First-principles data

Ti3VS6 [R-3, no. 148] by DFT-r2SCAN -> minimum Ti–S interatomic distance 2.43 Å, minimum V–S interatomic distance 2.45 Å
PbAl2O4 [Ama2, no. 40] by DFT-r2SCAN -> minimum Al–O interatomic distance 1.75 Å, minimum Pb–O interatomic distance 2.29 Å
NaUNpS4 [Imma, no. 74] by r2SCAN+rVV10 -> minimum U–S interatomic distance 2.70 Å, minimum Na–S interatomic distance 2.75 Å, minimum Np–S interatomic distance 2.79 Å
Ba3CdTe2O9 [P-3m1, no. 164] by DFT-r2SCAN -> minimum Te–O interatomic distance 1.95 Å, minimum Cd–O interatomic distance 2.26 Å, minimum Ba–O interatomic distance 2.99 Å
Sc2MgZr [R3m, no. 160] by DFT-r2SCAN -> minimum Sc–Zr interatomic distance 3.17 Å, smallest magnesium–magnesium separation d_min 3.24 Å
YMg30CrO32 [P4/mmm, no. 123] by r2SCAN+U -> minimum Mg–O interatomic distance 1.98 Å, minimum Y–O interatomic distance 2.19 Å, minimum Cr–O interatomic distance 2.26 Å
Li2MgNiF6 [R3, no. 146] by r2SCAN+U -> minimum Li–F interatomic distance 1.91 Å, minimum Mg–F interatomic distance 1.96 Å, minimum Ni–F interatomic distance 2.00 Å
Li4ZnCl6 [Cc, no. 9] by DFT-r2SCAN -> minimum Zn–Cl interatomic distance 2.22 Å, minimum Li–Cl interatomic distance 2.40 Å
ZrPd9In2 [P4/mmm, no. 123] by DFT-r2SCAN -> minimum Pd–In interatomic distance 2.81 Å, smallest palladium–palladium separation d_min 2.81 Å, minimum Zr–Pd interatomic distance 2.81 Å
Ti5Nb5Mo2 [C2/m, no. 12] by DFT-r2SCAN -> minimum Ti–Mo interatomic distance 2.68 Å, minimum Nb–Mo interatomic distance 2.69 Å, minimum Ti–Nb interatomic distance 2.78 Å, smallest niobium–niobium separation d_min 2.79 Å
NaUPd6 [P4/mmm, no. 123] by DFT-r2SCAN -> smallest palladium–palladium separation d_min 2.84 Å, minimum U–Pd interatomic distance 2.84 Å, minimum Na–Pd interatomic distance 2.86 Å
C3H9ClN2O2 [P2_1, no. 4] by r2SCAN+rVV10 -> minimum H–O interatomic distance 0.98 Å, minimum H–N interatomic distance 1.01 Å, minimum C–H interatomic distance 1.09 Å, minimum C–O interatomic distance 1.24 Å, minimum H–Cl interatomic distance 2.11 Å
HfZr2Co [Cmcm, no. 63] by DFT-r2SCAN -> minimum Hf–Co interatomic distance 2.59 Å, minimum Zr–Co interatomic distance 2.60 Å
La2Pd4Al3Ge [P-4m2, no. 115] by DFT-r2SCAN -> minimum Pd–Al interatomic distance 2.52 Å, minimum Pd–Ge interatomic distance 2.56 Å, minimum La–Al interatomic distance 3.32 Å
Pd4As3Se5 [R3, no. 146] by DFT-r2SCAN -> smallest selenium–selenium separation d_min 2.40 Å, minimum As–Se interatomic distance 2.42 Å, minimum Pd–As interatomic distance 2.52 Å
Ba5Mo2O10 [Cc, no. 9] by r2SCAN+U -> minimum Mo–O interatomic distance 1.83 Å, minimum Ba–O interatomic distance 2.47 Å
K2CdUTe4 [P2/m, no. 10] by r2SCAN+rVV10 -> minimum Cd–Te interatomic distance 3.02 Å, minimum U–Te interatomic distance 3.07 Å, minimum K–Te interatomic distance 3.42 Å
Sc6As2P3Se [C2/m, no. 12] by DFT-r2SCAN -> minimum Sc–P interatomic distance 2.63 Å, minimum Sc–As interatomic distance 2.72 Å, minimum Sc–Se interatomic distance 2.77 Å
Zn2MnN3 [Cmc2_1, no. 36] by DFT-r2SCAN -> minimum Mn–N interatomic distance 1.74 Å, minimum Zn–N interatomic distance 2.00 Å
CsMnUS4 [P2_1/m, no. 11] by r2SCAN+rVV10 -> minimum Mn–S interatomic distance 2.27 Å, minimum U–S interatomic distance 2.65 Å, minimum Cs–S interatomic distance 3.39 Å
Cd2Sn2SbP3 [C2, no. 5] by r2SCAN+rVV10 -> minimum Sn–P interatomic distance 2.52 Å, minimum Cd–P interatomic distance 2.56 Å, minimum Sn–Sb interatomic distance 2.77 Å
Fe3Ni2Rh3 [Immm] by DFT-r2SCAN -> minimum Fe–Ni interatomic distance 2.35 Å, minimum Fe–Rh interatomic distance 2.56 Å
K3Y2HfS6 [C2/m] by DFT-r2SCAN -> minimum Hf–S interatomic distance 2.61 Å, minimum Y–S interatomic distance 2.76 Å, minimum K–S interatomic distance 3.11 Å
ScHf2In3 [P4/mmm] by DFT-r2SCAN -> minimum Hf–In interatomic distance 3.11 Å, smallest indium–indium separation d_min 3.12 Å, smallest scandium–scandium separation d_min 3.12 Å
VGaAl [Cmmm, no. 65] by DFT-r2SCAN -> minimum Ga–Al interatomic distance 2.56 Å, smallest vanadium–vanadium separation d_min 2.58 Å
K2CuFeCl6 [Fm-3m, no. 225] by r2SCAN+U -> minimum Fe–Cl interatomic distance 2.42 Å, minimum Cu–Cl interatomic distance 2.47 Å, minimum K–Cl interatomic distance 3.46 Å
Ti2Ru [I4/mmm, no. 139] by DFT-r2SCAN -> minimum Ti–Ru interatomic distance 2.64 Å
YTaPd6 [P4/mmm] by DFT-r2SCAN -> smallest palladium–palladium separation d_min 2.75 Å, minimum Ta–Pd interatomic distance 2.75 Å, minimum Y–Pd interatomic distance 2.83 Å
NaSrTiF6 [P2_12_12_1, no. 19] by r2SCAN+U -> minimum Ti–F interatomic distance 1.93 Å, minimum Na–F interatomic distance 2.24 Å, minimum Sr–F interatomic distance 2.38 Å
Tl2U3S8 [C2/m, no. 12] by r2SCAN+rVV10 -> minimum U–S interatomic distance 2.59 Å, minimum Tl–S interatomic distance 3.09 Å
Mg3Zn4 [P63/m] by DFT-r2SCAN -> smallest zinc–zinc separation d_min 2.76 Å, minimum Mg–Zn interatomic distance 2.78 Å
SmErS2Br2 [Pmm2] by r2SCAN+rVV10 -> minimum Er–S interatomic distance 2.71 Å, minimum Sm–S interatomic distance 2.74 Å, minimum Er–Br interatomic distance 2.79 Å, minimum Sm–Br interatomic distance 2.86 Å